AuCu2In (space group P4/mmm, #123) / GGA-PBEsol / density of electronic states g(E) within roughly 0.2 eV on either side of the Fermi level: 0.277 states/eV per atom / average electron speed at the Fermi level: 11.38 10⁵ m/s / arithmetic mean of the Voigt and Reuss shear moduli: 37.48 GPa / Hill-averaged Young's modulus: 103.0 GPa / elastic modulus C11: 184.3 GPa / elastic modulus C12: 107.8 GPa
Sr2Sn3O8 (space group C2/m, #12) / HSE / computed band gap: 4.2 eV